Computed values

MoNbN (space group No. 129) was studied in PBEsol+DMFT, where its electronic specific heat coefficient equals 2.085 mJ/(mol K²).